crystal; symmetry; method; total magnetic moment [μB/formula unit]
CoFe; R-3m, no. 166; revPBE; 4.06
Mg2NH; Pmmn, no. 59; r2SCAN; 0.00
UPt2Si2; I4/mmm, no. 139; PBEsol+SOC; 0.00
TlPd2Se3; P-3m1, no. 164; r2SCAN+rVV10; 0.00